DFT results

Ti$_{2}$AlSb$_{3}$ [#115] / DFT (r2SCAN) / states at the Fermi level per eV per atom of its element (Ti 3d): 0.88 / states at the Fermi level per eV per atom of its element (Al 3p): 0.22 / states at the Fermi level per eV per atom of its element (Sb 5s): 0.008 / states at the Fermi level per eV per atom of its element (Sb 5p): 0.15
Ba$_{2}$Sr$_{6}$Pt [#225] / DFT (r2SCAN) / states at the Fermi level per eV per atom of its element (Ba 5d): 1.00 / states at the Fermi level per eV per atom of its element (Sr 4d): 0.52 / states at the Fermi level per eV per atom of its element (Pt 5d): 0.026
ScNb$_{5}$C$_{3}$ [#12] / DFT (r2SCAN) / states at the Fermi level per eV per atom of its element (Sc 3d): 0.41 / states at the Fermi level per eV per atom of its element (Nb 4d): 0.54 / states at the Fermi level per eV per atom of its element (C 2p): 0.079
Tb3InN [Pm-3m] / DFT (r2SCAN) / states at the Fermi level per eV per atom of its element (Tb 5d): 0.56 / states at the Fermi level per eV per atom of its element (In 5s): 0.001 / states at the Fermi level per eV per atom of its element (In 5p): 0.011 / states at the Fermi level per eV per atom of its element (N 2p): 0.035
Y$_{2}$FeIn [#123] / DFT (r2SCAN) / states at the Fermi level per eV per atom of its element (Y 4d): 0.53 / states at the Fermi level per eV per atom of its element (Fe 3d): 1.10 / states at the Fermi level per eV per atom of its element (In 5s): 0.017 / states at the Fermi level per eV per atom of its element (In 5p): 0.34
Y$_{5}$Cu$_{4}$Au [#123] / DFT (r2SCAN) / states at the Fermi level per eV per atom of its element (Y 4d): 0.68 / states at the Fermi level per eV per atom of its element (Cu 3d): 0.092 / states at the Fermi level per eV per atom of its element (Au 5d): 0.071
TlBa7(BO3)6 [R-3] / DFT (r2SCAN) / states at the Fermi level per eV per atom of its element (Tl 6s): 0.003 / states at the Fermi level per eV per atom of its element (Tl 6p): 0.012 / states at the Fermi level per eV per atom of its element (Ba 5d): 0.042 / states at the Fermi level per eV per atom of its element (B 2p): 0.003 / states at the Fermi level per eV per atom of its element (O 2p): 0.61
CaMg$_{6}$Ag$_{6}$ [#71] / DFT (r2SCAN) / states at the Fermi level per eV per atom of its element (Ca 3d): 0.67 / states at the Fermi level per eV per atom of its element (Ag 4d): 0.033